Simulation summary

At the DFT-r2SCAN level, Fe2Rh3Si (P4/nmm) shows a formation enthalpy of -0.46 eV/atom.